| Formula | Space group | System | Functional | Spin moment of Tm [μB] |
|---|---|---|---|---|
| rock-salt TmTe | Fm-3m | 4f electrons in the valence | PBEsol+U | 1.01 |